Computed values

| compound | space group | theory | unit cell volume (20 atoms) [Å³] | volume per atom [Å³] |
|---|---|---|---|---|
| SiF4 | No. 15 | rVV10 | 278.1 | 13.90 |